| Formula | Symmetry | Functional | Result |
|---|---|---|---|
| BGaLi$_2$S$_4$ | I-4, tetragonal | r2SCAN | volume of the unit cell 278.6 Å³; number of atoms in the cell 16 |
| AgCs$_2$S$_4$V | Fddd, orthorhombic | HSE06 | volume of the unit cell (Z = 8) 2071 Å³ |
| CGe$_3$Pb$_2$Si$_2$ | Cmm2, orthorhombic | PBEsol | volume of the unit cell (16 atoms) 361.3 Å³ |
| 1T-niobium ditelluride | - | r²SCAN+rVV10 | volume of the unit cell (3 atoms) 81.72 Å³; volume per atom 27.24 Å³ |